r2SCAN meta-GGA gives the Zr-Cr-Zn compound Zr2CrZn (P4/mmm) a DOS at EF of 0.64 per eV per atom.

phonons alone in r2SCAN, at 300 K predicts that SbAs2Se6 (C2/c) has a r2SCAN electron mean free path at room temperature of 1.8 nm.

r2SCAN meta-GGA gives the Ca-Ga-Al compound Ca8GaAl2 (C2/m) an elastic tensor component C44 of 27.8 GPa, an elastic tensor component C55 of 12.8 GPa, an elastic tensor component C66 of 24.7 GPa, an elastic tensor component C15 of -6.1 GPa, an elastic tensor component C25 of 1.4 GPa and an elastic tensor component C35 of 1.0 GPa.

r2SCAN meta-GGA gives PbHoCuSe3 (Pnma) an elastic tensor component C11 of 98.5 GPa, an elastic tensor component C12 of 24.0 GPa, an elastic tensor component C13 of 34.5 GPa, an elastic tensor component C22 of 112 GPa, an elastic tensor component C23 of 37.1 GPa and an elastic tensor component C33 of 75.6 GPa.

r2SCAN+rVV10 predicts that Y2CoSe2F4 (P2/m) has a mean atomic volume of 15.9 Å3/atom.

r2SCAN+D4 gives NbMoSi4P8 (Pm) a crystal density of 3.45 g/cm³, an energy above the convex hull of competing phases of 27 meV/atom and a DOS at EF of 0.21 per eV per atom.

r2SCAN+rVV10 predicts that non-crystalline Si0.83Sr0.17O0.452N0.918 (remark: a learned potential made the glass) has a κ_min (Cahill-Pohl, 300 K) of 1.3 W m-1 K-1, a high-temperature k_min from the Cahill model of 1.6 W m-1 K-1, a vL of 7.35 km s⁻¹ and a shear-wave velocity VS of 4.20 km s⁻¹.

r2SCAN meta-GGA predicts that the Y-Mn-Ir compound YMnIr (Imma) has a maximum integrated spin magnetization within an atomic sphere of 3.53 μ_B, an average spin splitting in the highest 1 eV of occupied states of 0.175 eV, a mean spin-splitting energy over the first 1 eV of the unoccupied bands of 0.22 eV, a largest transport spin polarization of 24 % and a total energy of the lowest non-AM ordering minus that of the lowest AM ordering of 42 meV per magnetic atom.

r2SCAN+rVV10 gives RbNpCl6 (rubidium neptunium chloride) (P-31c) an energy above the convex hull of 26 meV/atom, a crystal binding energy relative to isolated atoms of 3.71 eV atom⁻¹, a crystal density of 3.46 g/cm³ and a SOC-corrected formation energy of -1.992 eV atom⁻¹.

r2SCAN meta-GGA gives the (110) surface of Zn8Se7S (F-43m) (ending in Zn4Se4 over Zn4Se3S, from the bulk band edges) a surface electron affinity of 4.08 eV.

r2SCAN+rVV10 predicts that K5OBrCl2 (Immm) has an electron m* (∥ a) of 0.42 mₑ, an electron effective mass me* along the b direction of 0.47 mₑ and an electron effective mass along [001] of 0.49 mₑ.

r2SCAN meta-GGA predicts that OsB2 in contact with diamond(001) has a γ_int of 4.22 J/m2.

r2SCAN meta-GGA predicts that Ag5SiO4 (Pnnm) has a bandgap pressure coefficient αP of -12.7 meV/GPa, a calculated slope of Eg versus the natural logarithm of volume of 1.23 eV, a calculated aV (lowest direct gap) of 0.55 eV and an inverse volume compressibility of 97.2 GPa.

r2SCAN meta-GGA predicts that the Zr-Ti-Pd-Ag compound ZrTiPdAg (P4mm) has a shear modulus of 58.5 GPa, a modulus of elasticity of 152 GPa, a Poisson ratio (ν) of 0.30, a crystal density of 8.26 g/cm³, an inverse volume compressibility of 125 GPa and a Ranganathan–Ostoja-Starzewski anisotropy index of 0.83.

r2SCAN meta-GGA gives the Mn-Pd-Pt compound Mn2PdPt3 (Pmc2_1) a DOS at EF of 0.43 per eV per atom.

r2SCAN meta-GGA predicts that the neutral Al vacancy (V_Al) in 3R-AgAlO2 (Al-rich) has an unrelaxed E_form of 12.93 eV and a Δμ_tot of 2.9 μ_B.